- wollastonite-2M (calcium metasilicate), O self-interstitial (O_{i}): r2SCAN with HSE06 band edges charge-state transition level (2+/1+) referenced to the VBM 0.41 eV, charge-state transition level (2+/1+) under the CBM 6.30 eV, charge-state transition level (1+/0) referenced to the VBM 1.23 eV, donor ionization energy (1+/0) 5.48 eV, acceptor ionization energy (0/1-) 3.12 eV, charge-state transition level (0/1-) under the CBM 3.59 eV
- BiSbSeTe2 (space group P2/m): PET-OMAD-S+D3(BJ) (machine-learned potential) (remark: without LO-TO splitting) top zone-centre optical mode 165 1/cm
- C2S2Ti3Zr (space group P3m1): r2SCAN meta-GGA volume 13.2 Å^3/atom
- amorphous Al0.44Zr0.34Hf0.22O1.78: r2SCAN+rVV10 (remark: a learned potential made the glass) density ρ 5.726 g/cm^3, tensile modulus 153.390 GPa, average number of nearest neighbors per cation 5.739, mean bond distance 2.016 angstrom, energy of formation -3.504 eV atom⁻¹
- SrAgIn4 intermetallic (space group Cmcm): r2SCAN meta-GGA ε2 at 3 eV excluding the intraband (Drude) term 10, ε2 at 5 eV excluding the intraband (Drude) term 2.9
- Sc2CuIn3 intermetallic (space group Pmm2): r2SCAN meta-GGA total magnetic moment per atom 0.02 μB per atom
- C18H16S2 (space group P21/c), at 3 GPa: PBEsol+D3 calculated direct band gap 2.502 eV
- AlAs3In3P (space group R3m), [1-100] axis strained uniaxially by +1.5%: HSE06 hybrid DFT calculated direct band gap 0.965 eV, ΔE vs. the undeformed cell 1.683 meV atom⁻¹, applied uniaxial stress (σ > 0 for tension) 1.371 GPa
- iron aluminum silicide Fe3AlSi2 (space group P6/mmm), (21-30) face: r2SCAN meta-GGA surface energy σ 2.05 J/m²
- LiPaSn2S5 (space group Cmc21): r2SCAN+rVV10 E_f -1.14 eV atom⁻¹
- silver gallium sulfide AgGa5S8 (space group P-42m): r2SCAN meta-GGA volume 21.8 Å^3/atom
- lanthanum yttrium telluride LaYTe2 (space group R-3m): r2SCAN+rVV10 elastic shear modulus 24.6 GPa, tensile modulus 65.6 GPa, ν 0.33, density ρ 6.42 g/cm^3, hydrostatic bulk modulus 64.5 GPa, universal anisotropic index 7.5
- Co3Ni intermetallic (space group P-6m2): r2SCAN meta-GGA calculated band gap Eg 0.00 eV
- rubidium calcium magnesium antimonide Rb2CaMgSb2 (space group P-4m2): DFT (PBEsol) (remark: without LO-TO splitting) top zone-centre optical mode 219 1/cm
- copper zinc vanadium oxide CuZnVO4 (space group I212121), (011) face: r2SCAN+U+rVV10 surface energy σ 0.79 J/m²
- cubic FeNi3 (110)/t-ZrO2 (100) interface, fit 2: r2SCAN+rVV10 shortest interatomic distance across the interface 1.91 angstrom, interface dipole 0.934 eV
- AsLaNRh (space group P4/nmm), (102) face, half a layer of N termination above Rh: r2SCAN meta-GGA electron work function 3.79 eV
- HIO2Pb2 (space group C2/m): r2SCAN+rVV10 electron effective mass at 19° from the a axis 0.29 mₑ, me*[010] 0.84 mₑ, electron effective mass at 19° from the normal to the ab plane 1.2 mₑ
- C4H2O4N2 (space group P21/c): r2SCAN+rVV10 first-order pressure coefficient of the electronic gap -56.3 meV/GPa, calculated volumetric deformation potential of the energy gap 1.40 eV, calculated logarithmic volume derivative of the minimum direct bandgap 1.42 eV, hydrostatic bulk modulus 24.8 GPa
- lanthanum cerium neodymium nitride La3CeNd2N6 (space group C2/m): r2SCAN meta-GGA optical dielectric constant (real part, 633 nm) 6.8, imaginary part of the dielectric function at 633 nm 4.1
- yttrium silver telluride YAg3Te3 (space group R-3): HSE06 + spin-orbit coupling relaxation-time-normalized electrical conductivity of the undoped crystal parallel to the a axis at 900 K 0.00052 ×10¹⁸ per Ω m s, undoped electrical conductivity over relaxation time along the c axis at 900 K 0.00059 ×10¹⁸ per Ω m s
- mercury zinc selenide HgZn3Se4 (space group Pmn21): r2SCAN meta-GGA (remark: signs depend on the cell's orientation) d33 coefficient for second-harmonic generation 45.0 pm/V, d31 coefficient for second-harmonic generation -20.3 pm/V, d32 coefficient for second-harmonic generation -18.0 pm/V
- Y2N (space group I41/amd): DFT (PBEsol) lowest zone-centre optic mode frequency (negative when imaginary) 133.8 1/cm
- Ag7AuN16P8 (space group P-4): r2SCANh bandgap calculated with spin–orbit coupling (SOC) 2.50 eV, density ρ 6.73 g/cm^3, formation energy ΔEcp relative to the most competing phases 153 meV atom⁻¹
- barium strontium technetium nitride Ba3SrTc2N6 (space group P-3m1): r2SCAN meta-GGA electric field gradient Vzz at Sr -9.39 ×10²¹ V/m², quadrupole asymmetry parameter for strontium 0.00, absolute value of the nuclear quadrupole coupling constant of strontium 69.2 MHz, Sr NQR frequency ν_NQR (highest line) 11.5 MHz, electric field gradient Vzz at Tc 22.7 ×10²¹ V/m², quadrupole asymmetry parameter for technetium 0.00
- magnesium zirconate (MgZrO3) (space group R3c): r2SCAN meta-GGA E_f -3.45 eV atom⁻¹
- CaSc2Pt2 intermetallic (space group I4/mmm): r2SCAN meta-GGA volume 22.4 Å^3/atom
- lithium tantalum ruthenium germanide LiTaRuGe (space group F-43m), at the lattice parameters of LiTaRuSn: DD-r2SCANH calculated direct band gap 1.892 eV
- Ba2YNbO6 (space group Fm-3m): r2SCAN shifted to the HSE06 gap absorption threshold for vertical transitions at α = 10 μm⁻¹ 4.96 eV, direct absorption coefficient at 589 nm 0.00 per μm, ideal solar cell efficiency η (thickness L = 0.5 μm, direct absorption) 0.0 %
- barium zirconium tungsten oxide Ba2ZrWO6 (space group I4/mmm): r2SCAN+U volume 14.3 Å^3/atom
- tantalum vanadium oxide Ta2VO6 (space group C2/m), at a temperature of 300 K: r2SCAN+U κL along a in a single 100 nm grain 3.1 W m-1 K-1, lattice thermal conductivity along the b axis within a single 100 nm grain 5.4 W m-1 K-1, phonon thermal conductivity in the c direction inside one 100 nm grain 2.5 W m-1 K-1
- cobalt gallium germanide Co3Ga2Ge (space group Cmmm): r2SCAN+Gutzwiller ratio of the Gutzwiller effective mass to the band mass 1.20, √⟨m_z²⟩ on the most magnetic site (DFT+Gutzwiller) 1.312 μ_B